First-principles data

C<sub>10</sub>H<sub>6</sub>Cl<sub>2</sub>N<sub>2</sub>S<sub>2</sub> in P-1 | r2SCAN+D3(BJ) | b lattice parameter 7.291 Å | cell length c 12.37 Å | density ρ 1.769 g/cc | mean distance to the closest neighbouring atom 1.301 Å | shortest bond length from N to its first coordination sphere 1.295 Å | maximum distance from N to its first-shell neighbors 1.375 Å